First-principles data

With DFT-PBEsol, we obtain for FeAu7 in I4/mmm a unit cell volume of 264.8 Å³, a number of formula units Z of 2 and a volume per atom of 16.55 Å³.
Calculations on cubic perovskite barium lead oxide with DFT-PBEsol yield a unit cell volume of 78.39 Å³ and a number of formula units Z of 1.
With DFT (r2SCAN), we obtain for Pd5AuGe in P4/mmm a unit cell volume of 111.3 Å³ and a number of atoms in the cell of 7.
With DFT (r2SCAN), we obtain for CePd3S4 in Pm-3n a unit cell volume of 304.3 Å³ and a number of atoms in the cell of 16.
Calculations on CrTaO4 in Cmmm with PET-OMat-S (machine-learned potential) yield a unit cell volume of 135.4 Å³ and a number of atoms in the cell of 12.
Calculations on NdNi2P2 in I4/mmm with SevenNet-0 (machine-learned potential) yield a unit cell volume (Z = 2) of 148.7 Å³ and a volume per atom of 14.87 Å³.
Calculations on W3PtS8 in P-6m2 with vdW-DF-cx yield a unit cell volume (Z = 1) of 214.7 Å³.
Calculations on BiSb in R3m with DFT-PBE yield a unit cell volume (hexagonal axes) of 206.5 Å³, a number of formula units Z of 3 and a volume per atom of 34.42 Å³.
Calculations on ScLiTe2 in R3m with PET-OMAD-S+D3(BJ) (machine-learned potential) yield a unit cell volume (hexagonal axes) of 312.7 Å³, a number of formula units Z of 3 and a volume per atom of 26.06 Å³.
Calculations on PdCoGe in P4/nmm with DFT (r2SCAN) yield a unit cell volume (6 atoms) of 81.33 Å³.
Calculations on Sc4Pd3In in R-3m with DFT (r2SCAN) yield a unit cell volume (hexagonal axes, 24 atoms) of 455.5 Å³ and a volume per atom of 18.98 Å³.
Calculations on Mn2CoPt in P4/mmm with DFT-PBEsol yield a unit cell volume (4 atoms) of 46.53 Å³.
With HISS, we obtain for W2Rh in Fd-3m a unit cell volume of 379.3 Å³ and a number of formula units Z of 8.
Calculations on Si7C in P-4m2 with CHGNet 0.3.0 (machine-learned potential) (remark: doubtful: it relaxed to a cell whose proportions differ from the given one's by over 8%) yield a unit cell volume (Z = 1) of 134.2 Å³.
Calculations on Ta5S8 in P6_3/mmc with DFT (r2SCAN) yield a unit cell volume (Z = 2) of 479.4 Å³.
Calculations on HfTi3N2 in P-3m1 with DFT (r2SCAN) yield a unit cell volume of 158.2 Å³, a number of formula units Z of 2 and a volume per atom of 13.18 Å³.
Calculations on HfTiZnCu in P4mm with mBEEF yield a unit cell volume (4 atoms) of 63.51 Å³ and a volume per atom of 15.88 Å³.
With DFT-PBE, we obtain for HfTiC2 in P4/mmm a unit cell volume of 46.12 Å³, a number of formula units Z of 1 and a volume per atom of 11.53 Å³.
With SevenNet-l3i5 (machine-learned potential), we obtain for LiBa2CuP2 in P-6m2 a unit cell volume of 146.7 Å³ and a number of atoms in the cell of 6.
With DFT (r2SCAN), we obtain for CrTaO4F3 in Cc a unit cell volume (Z = 4) of 540.7 Å³ and a volume per atom of 15.02 Å³.
Calculations on Au2TiSn in P4/mmm with DFT (r2SCAN) yield a unit cell volume of 73.48 Å³ and a number of formula units Z of 1.
With DFT (r2SCAN), we obtain for Ba6HfO8 in Fm-3m a unit cell volume (60 atoms) of 1246 Å³.
With DFT (r2SCAN), we obtain for KBe2BO3H2 in R32 a unit cell volume (hexagonal axes, Z = 3) of 299.9 Å³.
Calculations on CsLiCdTe2 in I-4m2 with r2SCAN+rVV10 yield a unit cell volume of 333.4 Å³ and a number of atoms in the cell of 10.